First-principles data

- C6H2PO2F5 (P21): r2SCAN+rVV10 energy above hull 462 meV/atom, cohesive energy 4.99 eV/atom, density 2.09 g/cm³
- GaRb<sub>4</sub>Br<sub>5</sub> (I4, No. 79): r2SCAN+rVV10 electron density of states mass 5.6 m_e, effective density of conduction states at 300 K 3.3e+20 per cm³, distance to the next conduction band 0.33 eV, hole mass 1.9 m_e, hole density of states mass 5.3 m_e, effective density of valence states at 300 K 3.1e+20 per cm³
- Ag<sub>3</sub>ZrHf (P4/nmm, No. 129): r2SCAN formation energy -0.07 eV/atom
- MoPd14Cu (P4/mmm): r2SCAN formation energy -0.05 eV/atom
- ScMnNa<sub>2</sub>Te<sub>4</sub> (P2/m, No. 10): r2SCAN+rVV10 sizes of spin moments (with spin-orbit coupling, Mn) 4.20 μB, net spin moment (with spin-orbit coupling) 4.10 μB per formula unit
- ZrHf<sub>2</sub>N (R-3m, No. 166): r2SCAN bulk modulus 147 GPa
- interface between NbNi and a-SiO<sub>2</sub>: r2SCAN with HSE06 band edges (remark: a learned potential made the glass; doubtful) hole barrier 5.129 eV
- ZrNBr (R-3m), Zr vacancy, in the growth that favours it most: r2SCAN+rVV10 with HSE06 band edges formation energy with Fermi level at valence band top (charge +3) 4.64 eV, formation energy with Fermi level at valence band top (charge +2) 4.59 eV, formation energy with Fermi level at valence band top (charge +1) 5.92 eV, formation energy with Fermi level at valence band top (charge 0) 7.03 eV, formation energy with Fermi level at valence band top (charge -1) 8.21 eV, formation energy with Fermi level at valence band top (charge -3) 10.49 eV
- non-crystalline Co<sub>0.62</sub>B<sub>0.28</sub>Si<sub>0.1</sub>: r2SCAN (remark: a learned potential made the glass; this method failed its lab check) vibrational thermal conductivity at 300 K 0.90 W/(m K)
- HgCd4S5 (R3m): r2SCAN refractive indices for light polarised (across c) 2.504, refractive indices for light polarised (along c) 2.455
- β-lithium aluminide: PBEsol lattice constant a 6.319 Å [expt.: a = 6.37 Å (δ, cubic)]
- Ir<sub>7</sub>PtN<sub>16</sub> (P1, No. 1): r2SCAN shear modulus 212 GPa, Young's modulus 531 GPa
- DyNa<sub>3</sub>Cl<sub>6</sub> (P2<sub>1</sub>/c, No. 14), antisite Dy on the Na sublattice, site 4e at 0.21 0.09 0.74: HSE06 (remark: 4f levels left out) transition level above valence band (+2/+1) 4.97 eV, transition level below conduction band (+2/+1) 1.79 eV, transition level above valence band (+1/0) 5.53 eV, transition level below conduction band (+1/0) 1.23 eV, transition level above valence band (0/-1) 6.30 eV, transition level below conduction band (0/-1) 0.46 eV
- Y7NiSe5 (Cmcm): HSE06 calculated band gap 0.00 eV
- NpTe (Fm-3m): r2SCAN+rVV10 states at Fermi level with spin-orbit coupling 0.73 per eV per atom
- ZrAuRbTe<sub>3</sub> (P2<sub>1</sub>/m, No. 11): r2SCAN+rVV10 mean Bader basin volume (Rb) 28.2 Å³, mean Bader basin volume (Au) 24.4 Å³, mean Bader basin volume (Zr) 14.8 Å³, mean Bader basin volume (Te) 40.7 Å³
- Hf6SnSi (Pm-3): PET-OMAD-S (machine-learned potential) lowest optical phonon at the zone centre (negative if imaginary) 58.99 cm⁻¹
- La<sub>5</sub>Sb<sub>4</sub>S (Immm, No. 71): r2SCAN+rVV10 states at the Fermi level per eV per atom of its element (La 5d) 0.40, states at the Fermi level per eV per atom of its element (La 4f) 0.057, states at the Fermi level per eV per atom of its element (Sb 5s) 0.001, states at the Fermi level per eV per atom of its element (Sb 5p) 0.084, states at the Fermi level per eV per atom of its element (S 3p) 0.028
- La<sub>8</sub>P<sub>3</sub>Se<sub>5</sub> (R-3m, No. 166): r2SCAN+rVV10 resistivity times mean free path along worst axis 29.0 ×10⁻¹⁶ Ω m²
- Cu<sub>6</sub>Pd<sub>6</sub>Ca (Immm, No. 71): r2SCAN mean Bader basin volume (Ca) 12.3 Å³, mean Bader basin volume (Pd) 17.1 Å³, mean Bader basin volume (Cu) 11.7 Å³
- AgLa<sub>2</sub>P<sub>2</sub>O (C2/m, No. 12), vacancy on the La sublattice, site 4i at 0.17 0 0.73, in the growth that favours it most: r2SCAN with HSE06 band edges (remark: further charges may be stable) formation energy with Fermi level at valence band top (charge -3) 3.32 eV
- La8Sn3Sb3 (C2): r2SCAN+rVV10 electrons per atom (filled shells, La 5d) 2.1, band centre from the Fermi level (filled shells, La 5d) -2.02 eV, electrons per atom (filled shells, La 4f) 0.1, band centre from the Fermi level (filled shells, La 4f) -1.53 eV, electrons per atom (filled shells, Sn 5s) 1.3, band centre from the Fermi level (filled shells, Sn 5s) -7.02 eV
- Mg<sub>2</sub>NF (R-3m, No. 166): HSE06 calculated band gap 2.04 eV
- Fm-3m Pd(100) on Pmc21 AlInN2(010) [wurtzite (10-10)]: r2SCAN+rVV10 shortest distance across 2.06 Å, interface dipole 0.479 eV